ScPd15Cu4 (space group P4/mmm, tetragonal) by DFT (r2SCAN) → magnetic moment 0.00 μB/formula unit
CuTiO3 (space group P-1, triclinic) by r2SCAN+U → net moment 0.00 μB/formula unit